Calculated properties

| Crystal | Space group | Method | Result |
|---|---|---|---|
| SrYAgSe2S | Cmcm | r2SCAN | average phonon frequency of the Ag atoms 92 cm⁻¹; average phonon frequency of the Sr atoms 93 cm⁻¹; average phonon frequency of the Y atoms 134 cm⁻¹; average phonon frequency of the Se atoms 130 cm⁻¹; average phonon frequency of the S atoms 228 cm⁻¹ |
| YO | R-3m | r2SCAN | average phonon frequency ⟨ω⟩ 267 cm⁻¹; Debye temperature from the first moment of the phonon density of states 513 K; widest gap in the phonon density of states 0 cm⁻¹; zero-point energy 49.7 meV per atom; specific heat capacity at constant volume cV (T = 298 K) 0.406 J/g·K |
| Sr3B2Se6 | C2/c | r2SCAN+rVV10 | average phonon frequency of the Sr atoms 105 cm⁻¹; average phonon frequency of the B atoms 582 cm⁻¹; average phonon frequency of the Se atoms 138 cm⁻¹ |
| CsCr5Se8 | C2/m | r2SCAN | average phonon frequency of the Cs atoms 59 cm⁻¹; average phonon frequency of the Cr atoms 215 cm⁻¹; average phonon frequency of the Se atoms 151 cm⁻¹ |
| Ag2ZnSnTe3S | Cm | r2SCAN+rVV10 | average phonon frequency of the Ag atoms 78 cm⁻¹; average phonon frequency of the Zn atoms 130 cm⁻¹; average phonon frequency of the Sn atoms 129 cm⁻¹; average phonon frequency of the Te atoms 108 cm⁻¹; average phonon frequency of the S atoms 243 cm⁻¹ |
| ZnSnSbAs | Cc | r2SCAN+rVV10 | average phonon frequency of the Zn atoms 145 cm⁻¹; average phonon frequency of the Sn atoms 131 cm⁻¹; average phonon frequency of the Sb atoms 125 cm⁻¹; average phonon frequency of the As atoms 170 cm⁻¹ |
| AlAsTe | Pca21 | r2SCAN | average phonon frequency of the Al atoms 236 cm⁻¹; average phonon frequency of the As atoms 169 cm⁻¹; average phonon frequency of the Te atoms 115 cm⁻¹ |
| BaVOF4 | Fdd2 | r2SCAN+U | average phonon frequency of the Ba atoms 90 cm⁻¹; average phonon frequency of the V atoms 359 cm⁻¹; average phonon frequency of the O atoms 423 cm⁻¹; average phonon frequency of the F atoms 285 cm⁻¹ |
| TeSe | P1 | r2SCAN+rVV10 | average phonon frequency of the Te atoms 94 cm⁻¹; average phonon frequency of the Se atoms 122 cm⁻¹ |
| SnS | P-1 | r2SCAN+rVV10 | average phonon frequency of the Sn atoms 89 cm⁻¹; average phonon frequency of the S atoms 198 cm⁻¹ |
| Ca3Mg2Cu2P4 | P-3m1 | r2SCAN | average phonon frequency of the Ca atoms 175 cm⁻¹; average phonon frequency of the Mg atoms 271 cm⁻¹; average phonon frequency of the Cu atoms 136 cm⁻¹; average phonon frequency of the P atoms 250 cm⁻¹ |
| Ba3GaN3 | P63/m | r2SCAN | average phonon frequency of the Ba atoms 93 cm⁻¹; average phonon frequency of the Ga atoms 207 cm⁻¹; average phonon frequency of the N atoms 353 cm⁻¹ |
| ZnIr2Te4 | Fd-3m | r2SCAN+rVV10 | average phonon frequency of the Zn atoms 130 cm⁻¹; average phonon frequency of the Ir atoms 143 cm⁻¹; average phonon frequency of the Te atoms 148 cm⁻¹ |
| Ba2Cu2CoO2S2 | I4/mmm | r2SCAN | average phonon frequency of the Ba atoms 105 cm⁻¹; average phonon frequency of the Cu atoms 89 cm⁻¹; average phonon frequency of the Co atoms 199 cm⁻¹; average phonon frequency of the O atoms 326 cm⁻¹; average phonon frequency of the S atoms 218 cm⁻¹ |
| CrBON | Pmc21 | r2SCAN | average phonon frequency of the Cr atoms 264 cm⁻¹; average phonon frequency of the B atoms 721 cm⁻¹; average phonon frequency of the O atoms 498 cm⁻¹; average phonon frequency of the N atoms 700 cm⁻¹ |
| SiO2 | I-43m | r2SCAN | average phonon frequency of the Si atoms 615 cm⁻¹; average phonon frequency of the O atoms 542 cm⁻¹ |